Calculated properties

crystal; symmetry; case; theory; remark; result
a-Ge₁₂Se₃₅Si₁₅Te₃₈; -; -; r2SCAN+rVV10; a learned potential made the glass; "harmonic heat capacity (500 K) 0.273 J/(g K); harmonic heat capacity (600 K) 0.275 J/(g K)"
magnesium niobate (MgNb₂O₆); P2₁/c; -; r2SCAN; -; "rms displacement at 298 K (O, a) 0.073 Å; rms displacement at 298 K (O, b) 0.082 Å; rms displacement at 298 K (O, c) 0.078 Å"
ordered Mg₀.₅Zn₀.₅SnAs₂; I-4; Sb_Sn, site 2b at 0 0 0.5, in the growth that favours it most; r2SCAN+rVV10 with HSE06 band edges; -; formation energy with Fermi level in mid gap 0.60 eV
bismuth telluride/tungsten disulfide bilayer; -; -; r2SCAN+rVV10; -; "binding energy 15.3 meV/Å²; spacing 3.50 Å; interface dipole -0.0234 eV"
F-43m CuCl(110) on R-3c Ba3W2O9(11-23); -; -; r2SCAN+rVV10 with HSE06 band edges; -; "valence offset (film less substrate) 2.88 eV; conduction offset (film less substrate) 0.322 eV"
SmAgSi; P-62m; -; r2SCAN; -; "elastic constant (C11) 143 GPa; elastic constant (C12) 52.8 GPa; elastic constant (C13) 63.9 GPa; elastic constant (C33) 160 GPa; elastic constant (C44) 67.0 GPa"
ordered Cs₀.₅K₀.₅Po; P-6m2; -; r2SCAN+rVV10; -; "hole mass (in the ab plane) 3.0 m_e; hole mass (along c) 0.76 m_e"
MgV₂Ir₃; P4/mmm; -; r2SCAN; -; "log moment slope with log volume 2.66; hydrostatic bulk modulus 212 GPa"